Calculated properties

Q: What does HSE06 hybrid DFT give for Ba vacancy in BaSiO3 [P212121] (remark: further charges may be stable)?
A: The zero phonon line (electron capture at charge -1) is 5.35 eV, the relaxation energy (electron capture at charge -1) is 1.51 eV, the mean phonon energy (electron capture at charge -1) is 75 meV, the classical barrier to nonradiative capture (electron capture at charge -1) is 2.45 eV, the emission peak if radiative (electron capture at charge -1) is 3.84 eV and the emission width at 300 K (electron capture at charge -1) is 0.83 eV.

Task: estimate the r2SCAN meta-GGA result for La2PdN2 [I4/mmm].
Answer: mean electron effective mass 0.38 m_e